First-principles data

r2SCAN meta-GGA gives PbZnSTe (I-4m2) a conventional cell volume of 419.1 Å³ and a number of formula units Z of 4.
AM05 gives ScBi2Sb (Cmc21) a conventional cell volume of 432.0 Å³, a number of formula units Z of 4 and a volume per atom of 27.00 Å³.
r2SCAN meta-GGA predicts that Sc3SiC3 (P63mc) has a cell volume V (Z = 2) of 189.0 Å³.
DFT (PBEsol) predicts that PtNiGeSi (Pmn21) has a unit-cell volume (8 atoms) of 112.8 Å³.
rev-vdW-DF2 predicts that AlP2N3 (C2/m) has a cell volume V (24 atoms) of 292.8 Å³.
r2SCAN meta-GGA predicts that KNa2PO4 (P21/c) has a cell volume V of 443.8 Å³, a number of atoms in the cell of 32 and a volume per atom of 13.87 Å³.
DFT (PBE) gives SrAu5 (P6/mmm) a cell volume (Z = 1) of 131.3 Å³.
DFT (PBEsol) predicts that Mo2CoNi4Cu (P4/mmm) has a unit cell volume (Z = 1) of 93.41 Å³ and a volume per atom of 11.68 Å³.